DFT results

Compound & Symmetry & Theory & Result \\
\hline
AlB2-type MgB₂ & P6/mmm & GGA-PBE & unit cell volume 28.83 Å³; number of atoms in the cell 3 \\
Ag₂HgSiOTe₂Se & Cm & r²SCAN & conventional cell volume 431.2 Å³; number of formula units Z 2; volume per atom 26.95 Å³ \\
YAuIn & P6̄2m & OFR2 & volume of the unit cell (Z = 3) 200.2 Å³; volume per atom 22.24 Å³ \\
Zr₅C₃ & P2₁/m & r²SCAN & unit cell volume 261.4 Å³; number of formula units Z 2 \\
Al₂AsSb & P3m1 & WC & unit cell volume 103.7 Å³; number of formula units Z 1; volume per atom 25.92 Å³ \\
Ba₃FeBi₂O₉ & P3̄m1 & HSE06 & cell volume 221.7 Å³; number of atoms in the cell 15; volume per atom 14.78 Å³ \\
Ti₃Mn₃InBi & Amm2 & PET-OMat-S (machine-learned potential) & cell volume V (Z = 2) 275.9 Å³ \\
AgCdScSe₃ & Cm & LDA & volume of the unit cell (12 atoms) 317.7 Å³; volume per atom 26.48 Å³ \\
AsTaF₈ & Cmmm & PBE+D3(BJ) & unit-cell volume 304.1 Å³; number of atoms in the cell 20; volume per atom 15.20 Å³ \\
Mn₃Ru₃BAs₂ & P6̄ & r²SCAN & volume of the unit cell (9 atoms) 122.6 Å³; volume per atom 13.62 Å³ \\
Li₃CrNp₂Se₆ & C2/m & r²SCAN & unit cell volume 547.9 Å³; number of formula units Z 2 \\
Mg₃Pd₂PtZn₃ & P6̄2m & r²SCAN & unit-cell volume (Z = 1) 139.9 Å³ \\
Mo₂IrB₃ & Cmcm & r2SCAN+rVV10 & unit cell volume 244.6 Å³; number of formula units Z 4; volume per atom 10.19 Å³ \\
MgB₂O₄ & C2 & r²SCAN & unit-cell volume 135.0 Å³; number of formula units Z 2 \\
TiMo₂N₄ & Pnnm & r²SCAN & volume of the unit cell (Z = 2) 146.6 Å³; volume per atom 10.47 Å³ \\
W₂SiS₆ & Aem2 & optB86b-vdW & volume of the unit cell (36 atoms) 815.0 Å³; volume per atom 22.64 Å³ \\